Computed values

With DFT (r2SCAN), we obtain for tetragonal Cu1 Hf1 P2 in P4/nmm a volume of 14.8 Å³/atom.